First-principles data

| formula | symmetry | method | result | measured |
|---|---|---|---|---|
| GaPaTe | I4/mmm, no. 139 | r²SCAN+rVV10 | E above hull 42 meV/atom; cohesive energy (E_coh) 4.83 eV/atom; N(EF) 0.76 per eV per atom; γ_bare 5.37 mJ/(mol K²); density ρ 9.59 g/cm³; E_form (SOC) -0.722 eV/atom | - |
| Mg3Ir2Al7 | C2/c | DFT (r2SCAN) | E above hull 54 meV/atom; cohesive energy (E_coh) 4.16 eV/atom; N(EF) 0.32 per eV per atom; γ_bare 9.1 mJ/(mol K²); density ρ 5.00 g/cm³; E_form (SOC) -0.437 eV/atom | - |
| MnS3Sn | Pnma, no. 62 | r²SCAN+rVV10 | E above hull 93 meV/atom; cohesive energy (E_coh) 3.89 eV/atom; N(EF) 0.19 per eV per atom; γ_bare 2.25 mJ/(mol K²); density ρ 4.45 g/cm³; E_form (SOC) -0.657 eV/atom | - |
| Mn2Rb3Se4 | C2/c, no. 15 | r²SCAN+rVV10 | E above hull 41 meV/atom; cohesive energy (E_coh) 3.41 eV/atom; N(EF) 0.30 per eV per atom; γ_bare 6.39 mJ/(mol K²); density ρ 4.03 g/cm³ | - |
| Co2FeLa8 | C2/m, no. 12 | DFT (r2SCAN) | E above hull 178 meV/atom; cohesive energy (E_coh) 4.03 eV/atom; N(EF) 0.94 per eV per atom; γ_bare 24.4 mJ/(mol K²); density ρ 6.13 g/cm³ | - |
| AuCu14Ga | Amm2, no. 38 | DFT (r2SCAN) | E above hull 25 meV/atom; cohesive energy (E_coh) 3.81 eV/atom; N(EF) 0.30 per eV per atom; γ_bare 11.4 mJ/(mol K²); density ρ 9.94 g/cm³; E_form (SOC) -0.017 eV/atom | - |
| BaLaP2Pd2 | P-3m1, no. 164 | DFT (r2SCAN) | E above hull 0.0 meV/atom; cohesive energy (E_coh) 4.78 eV/atom; N(EF) 0.24 per eV per atom; γ_bare 3.42 mJ/(mol K²); density ρ 6.70 g/cm³ | - |
| Ru2SiTi | P4/mmm, no. 123 | DFT (r2SCAN) | E above hull 79 meV/atom; cohesive energy (E_coh) 6.38 eV/atom; N(EF) 0.04 per eV per atom; γ_bare 0.40 mJ/(mol K²); density ρ 8.72 g/cm³ | - |
| La2PtSi | Amm2, no. 38 | DFT (r2SCAN) | E above hull 25 meV/atom; cohesive energy (E_coh) 5.57 eV/atom; N(EF) 0.45 per eV per atom; γ_bare 4.28 mJ/(mol K²); density ρ 8.02 g/cm³; E_form (SOC) -1.012 eV/atom | - |
| AlRh2Ta | P4/mmm, no. 123 | DFT (r2SCAN) | E above hull 0.0 meV/atom; cohesive energy (E_coh) 6.47 eV/atom; N(EF) 0.46 per eV per atom; γ_bare 4.32 mJ/(mol K²); density ρ 11.93 g/cm³; E_form (SOC) -0.861 eV/atom | - |
| GeNi2SiTa2 | Pmc21, no. 26 | DFT (r2SCAN) | E above hull 0.0 meV/atom; cohesive energy (E_coh) 6.21 eV/atom; N(EF) 0.50 per eV per atom; γ_bare 7.02 mJ/(mol K²); density ρ 11.79 g/cm³; E_form (SOC) -0.582 eV/atom | - |
| HfRh2Zn | P4/mmm, no. 123 | DFT (r2SCAN) | E above hull 19 meV/atom; cohesive energy (E_coh) 5.56 eV/atom; N(EF) 0.13 per eV per atom; γ_bare 1.24 mJ/(mol K²); density ρ 12.44 g/cm³; E_form (SOC) -0.883 eV/atom | - |
| Hf2Rh3Sc2 | R-3m, no. 166 | DFT (r2SCAN) | E above hull 25 meV/atom; cohesive energy (E_coh) 6.16 eV/atom; N(EF) 0.38 per eV per atom; γ_bare 6.23 mJ/(mol K²); density ρ 9.46 g/cm³; E_form (SOC) -0.866 eV/atom | - |
| LaNiCu2Zn | Imm2 | DFT (r2SCAN) | E above hull 67 meV/atom; cohesive energy (E_coh) 3.77 eV/atom; N(EF) 0.50 per eV per atom; γ_bare 5.85 mJ/(mol K²); density ρ 7.66 g/cm³ | - |
| PtSnU | F-43m, no. 216 | DFT (r2SCAN) | E above hull 0.0 meV/atom; cohesive energy (E_coh) 5.57 eV/atom; N(EF) 0.31 per eV per atom; γ_bare 2.22 mJ/(mol K²); density ρ 12.38 g/cm³; E_form (SOC) -0.789 eV/atom | Sommerfeld coefficient = 10.89 mJ/(mol K²) (MgAgAs type) |
| Hf2NiRu | P4/mmm | DFT (r2SCAN) | E above hull 84 meV/atom; cohesive energy (E_coh) 6.52 eV/atom; N(EF) 0.56 per eV per atom; γ_bare 5.28 mJ/(mol K²); density ρ 13.08 g/cm³; E_form (SOC) -0.606 eV/atom | - |
| AsNi6 | P4/mmm, no. 123 | DFT (r2SCAN) | E above hull 80 meV/atom; cohesive energy (E_coh) 4.43 eV/atom; N(EF) 1.24 per eV per atom; γ_bare 20.44 mJ/(mol K²); density ρ 8.67 g/cm³ | - |
| LaPd2 | P6/mmm, no. 191 | DFT (r2SCAN) | E above hull 85 meV/atom; cohesive energy (E_coh) 4.82 eV/atom; N(EF) 0.53 per eV per atom; γ_bare 3.75 mJ/(mol K²); density ρ 8.63 g/cm³ | - |
| NbRh5Zn2 | I4/mmm | DFT (r2SCAN) | E above hull 21 meV/atom; cohesive energy (E_coh) 5.06 eV/atom; N(EF) 0.53 per eV per atom; γ_bare 10.00 mJ/(mol K²); density ρ 11.01 g/cm³ | - |
| CaMn3O12V4 | C2/m, no. 12 | r²SCAN+U | E above hull 25 meV/atom; N(EF) 0.05 per eV per atom; γ_bare 2.4 mJ/(mol K²); density ρ 4.91 g/cm³ | - |
| NbWPd6 | Pmm2 | DFT (r2SCAN) | E above hull 61 meV/atom; cohesive energy (E_coh) 5.10 eV/atom; N(EF) 0.58 per eV per atom; γ_bare 11.04 mJ/(mol K²); density ρ 12.63 g/cm³; E_form (SOC) -0.226 eV/atom | - |
| Au3Ba2Ga4Mg | P-4m2, no. 115 | DFT (r2SCAN) | E above hull 80 meV/atom; cohesive energy (E_coh) 3.30 eV/atom; N(EF) 0.57 per eV per atom; γ_bare 13.4 mJ/(mol K²); density ρ 8.34 g/cm³; E_form (SOC) -0.577 eV/atom | - |
| Cu2La2Sn | Cmmm, no. 65 | DFT (r2SCAN) | E above hull 53 meV/atom; cohesive energy (E_coh) 4.25 eV/atom; N(EF) 0.70 per eV per atom; γ_bare 8.25 mJ/(mol K²); density ρ 7.16 g/cm³; E_form (SOC) -0.473 eV/atom | - |
| Ge5Te6 | R-3m, no. 166 | r²SCAN+rVV10 | E above hull 24 meV/atom; cohesive energy (E_coh) 3.25 eV/atom; N(EF) 0.50 per eV per atom; γ_bare 13.0 mJ/(mol K²); density ρ 6.31 g/cm³; E_form (SOC) -0.037 eV/atom | - |
| B10La2Ru | Pbam, no. 55 | DFT (r2SCAN) | E above hull 0.0 meV/atom; cohesive energy (E_coh) 6.47 eV/atom; N(EF) 0.09 per eV per atom; γ_bare 2.9 mJ/(mol K²); density ρ 5.70 g/cm³ | - |
| Ni3Rh3Zn | R-3, no. 148 | DFT (r2SCAN) | E above hull 69 meV/atom; cohesive energy (E_coh) 4.59 eV/atom; N(EF) 0.87 per eV per atom; γ_bare 14.35 mJ/(mol K²); density ρ 10.48 g/cm³ | - |
| AlMnNiPt | I-4m2, no. 119 | DFT (r2SCAN) | E above hull 6 meV/atom; cohesive energy (E_coh) 5.00 eV/atom; N(EF) 0.31 per eV per atom; γ_bare 2.88 mJ/(mol K²); density ρ 10.41 g/cm³; E_form (SOC) -0.705 eV/atom | - |
| Ge3Ni4Y2Zn | P-4m2, no. 115 | DFT (r2SCAN) | E above hull 0.0 meV/atom; cohesive energy (E_coh) 4.66 eV/atom; N(EF) 0.56 per eV per atom; γ_bare 13.3 mJ/(mol K²); density ρ 7.36 g/cm³ | - |
| In3PtY8 | P63mc, no. 186 | DFT (r2SCAN) | E above hull 0.0 meV/atom; cohesive energy (E_coh) 4.46 eV/atom; N(EF) 0.49 per eV per atom; γ_bare 13.9 mJ/(mol K²); density ρ 6.18 g/cm³; E_form (SOC) -0.644 eV/atom | - |
| YSc6Zr2 | P-6m2 | DFT (r2SCAN) | E above hull 67 meV/atom; cohesive energy (E_coh) 4.34 eV/atom; N(EF) 0.86 per eV per atom; γ_bare 18.18 mJ/(mol K²); density ρ 3.90 g/cm³ | - |
| α-AuTi | - | DFT (r2SCAN) | E above hull 6 meV/atom; cohesive energy (E_coh) 4.52 eV/atom; N(EF) 0.51 per eV per atom; γ_bare 2.38 mJ/(mol K²); density ρ 12.08 g/cm³; E_form (SOC) -0.499 eV/atom | - |
| AgGa3Y2 | P63/mmc, no. 194 | DFT (r2SCAN) | E above hull 13 meV/atom; cohesive energy (E_coh) 3.93 eV/atom; N(EF) 0.42 per eV per atom; γ_bare 5.94 mJ/(mol K²); density ρ 6.60 g/cm³ | - |